Simulation summary

| Compound | Symmetry | Functional | Remark | Alloy formation enthalpy from the P43212 parent compounds Y$_{2}$Ge$_{2}$O$_{7}$ and Y$_{2}$Si$_{2}$O$_{7}$ [meV per atom] |
|---|---|---|---|---|
| triclinic ordered Y$_{2}$Si$_{0.75}$Ge$_{1.25}$O$_{7}$ | No. 1 | LAK | doubtful: it includes the strain energy of another functional's geometry | 2.250 |